Computed values

Crystal; Space group; Functional; Result
CdIn2SiAs4; #121; r2SCAN+rVV10; unit cell volume (Z = 2) 413.6 Å³
CoAl2; #139; r2SCAN; "unit cell volume 75.18 Å³; number of atoms in the cell 6"
CoNiGeSi; #31; PBEsol; "unit cell volume 97.74 Å³; number of atoms in the cell 8; volume per atom 12.22 Å³"
Co2Zn2Ni3; #160; SevenNet-l3i5 (machine-learned potential); "unit cell volume (hexagonal axes) 245.4 Å³; number of atoms in the cell 21; volume per atom 11.69 Å³"
Cd6SSe5; #146; SevenNet-l3i5 (machine-learned potential); "unit cell volume (hexagonal axes) 1056 Å³; number of atoms in the cell 36; volume per atom 29.32 Å³"
PuOs2Ge2; I4/mmm; PBEsol; unit cell volume (10 atoms) 174.3 Å³
YLuCl6; C2; PET-MAD-S 1.6+D3(BJ) (machine-learned potential); unit cell volume (16 atoms) 471.4 Å³
NbPtAl; #63; r2SCAN; "unit cell volume 375.8 Å³; number of formula units Z 8"
Li3PS4; Pmn21; r2SCAN; unit cell volume (16 atoms) 314.9 Å³
PtSeTe; #156; PBE+D3(BJ); unit cell volume (Z = 1) 65.34 Å³
ScPt5Zn4; #123; PBEsol; unit cell volume (Z = 1) 144.9 Å³
Ni3PdPt4Bi8; P-3m1; r2SCAN; unit cell volume (16 atoms) 346.2 Å³
Sr4Sb2O; #62; r2SCAN; unit cell volume (Z = 4) 912.5 Å³
Sc4SnSb2Se; #121; HSE06; unit cell volume (16 atoms) 541.3 Å³
CaY4; #87; PET-OMAD-S (machine-learned potential); "unit cell volume 321.8 Å³; number of formula units Z 2"
Ti2WAl2; #12; HSEsol; "unit cell volume 156.0 Å³; number of formula units Z 2"